[r²SCAN] rhombohedral ThMgAsN in No. 166: m_e* (∥ ab) = 0.62 m₀, electron effective mass m_e* along the c direction = 0.38 m₀